First-principles data

- CuMnY2C (P4/mmm): r2SCAN + SOC orbital magnetic moment of copper with spins along c -0.008 μB, copper orbital moment m_orb for S ∥ a -0.004 μB
- Co5Y (P6/mmm): r2SCAN + SOC orbital magnetic moment of yttrium with spins along c -0.023 μB, yttrium orbital moment m_orb for S ∥ a -0.011 μB
- OsCoY (Imma): r2SCAN + SOC cobalt orbital moment m_orb for S ∥ a 0.110 μB, m_orb(Co) for M ∥ b 0.108 μB
- CrTlTe2 (P-3m1): r2SCAN + SOC thallium orbital moment m_orb for S ∥ a 0.001 μB
- FeMnV2 (Fm-3m): r2SCAN + SOC vanadium orbital moment m_orb for S ∥ a -0.026 μB, manganese orbital moment m_orb for S ∥ a 0.007 μB, iron orbital moment m_orb for S ∥ a 0.036 μB
- Al3CoZr3Ge2 (P-62m): r2SCAN + SOC orbital magnetic moment of cobalt with spins along c 0.039 μB, cobalt orbital moment m_orb for S ∥ a 0.050 μB
- Au2Pd5Fe2 (C2/m): r2SCAN + SOC m_orb(Au) for M ∥ b 0.026 μB
- AlFeNi2 (I4/mmm): r2SCAN + SOC orbital magnetic moment of nickel with spins along c 0.042 μB, nickel orbital moment m_orb for S ∥ a 0.033 μB
- MoCr2Sr3O9 (P-3m1): r2SCAN + SOC orbital magnetic moment of chromium with spins along c -0.026 μB, chromium orbital moment m_orb for S ∥ a -0.025 μB
- TaCoTe2 (P2_1/c): r2SCAN + SOC m_orb(Co) for M ∥ b 0.076 μB, m_orb(Ta) for M ∥ b -0.002 μB
- GdLiCs2Br6 (Fm-3m): r2SCAN + SOC gadolinium orbital moment m_orb for S ∥ a 0.016 μB
- Cu2NiCo (R3m): r2SCAN + SOC orbital magnetic moment of cobalt with spins along c 0.073 μB, orbital magnetic moment of nickel with spins along c 0.045 μB, cobalt orbital moment m_orb for S ∥ a 0.075 μB, nickel orbital moment m_orb for S ∥ a 0.039 μB
- VCoIr (P63/mmc): r2SCAN + SOC orbital magnetic moment of vanadium with spins along c 0.014 μB, orbital magnetic moment of cobalt with spins along c 0.013 μB, vanadium orbital moment m_orb for S ∥ a 0.002 μB, cobalt orbital moment m_orb for S ∥ a 0.041 μB
- VCrRbI6 (P312): r2SCAN + SOC orbital magnetic moment of chromium with spins along c 0.058 μB, m_orb(Cr) for M ∥ [1 −1 0] 0.051 μB, m_orb(V) for M ∥ [1 −1 0] 0.003 μB
- InCoTi2 (P4/mmm): r2SCAN + SOC orbital magnetic moment of titanium with spins along c -0.003 μB, orbital magnetic moment of cobalt with spins along c 0.044 μB, titanium orbital moment m_orb for S ∥ a -0.008 μB, cobalt orbital moment m_orb for S ∥ a 0.049 μB
- ZnMn2CrN (P4/mmm): r2SCAN + SOC orbital magnetic moment of nitrogen with spins along c -0.002 μB, nitrogen orbital moment m_orb for S ∥ a -0.001 μB